First-principles data

We ran r2SCAN meta-GGA on Sr₂TmReO₆ [Fm-3m, no. 225] and found that its field gradient Vzz (Sr) is 0.00 ×10²¹ V/m², its field gradient Vzz (Tm) is 0.00 ×10²¹ V/m², its field gradient Vzz (Re) is 0.00 ×10²¹ V/m², its field gradient Vzz (O) is 1.37 ×10²¹ V/m², its field gradient's asymmetry (O) is 0.00 and its quadrupole coupling size (O) is 0.849 MHz.
When Sr₃Sn₂N₂ [I4/mmm, no. 139] is calculated with r2SCAN meta-GGA, the field gradient Vzz (Sn) is -18.5 ×10²¹ V/m², the field gradient's asymmetry (Sn) is 0.00, the field gradient Vzz (N) is 4.45 ×10²¹ V/m², the field gradient's asymmetry (N) is 0.00, the quadrupole coupling size (N) is 2.20 MHz and the highest NQR line (N) is 1.65 MHz.
We ran r2SCAN meta-GGA on Au6InGe2 [C2/m] and found that its field gradient Vzz (In) is 18.9 ×10²¹ V/m², its field gradient's asymmetry (In) is 0.10, its quadrupole coupling size (In) is 353 MHz, its highest NQR line (In) is 58.8 MHz and its field gradient Vzz (Ge) is 4.04 ×10²¹ V/m².
When Mg₂Ir₅BeB₂ [P4/mbm, no. 127] is calculated with r2SCAN meta-GGA, the field gradient Vzz (Mg) is -0.67 ×10²¹ V/m², the field gradient's asymmetry (Mg) is 0.39, the quadrupole coupling size (Mg) is 3.24 MHz, the highest NQR line (Mg) is 0.947 MHz, the field gradient Vzz (Be) is 0.12 ×10²¹ V/m² and the field gradient's asymmetry (Be) is 0.00.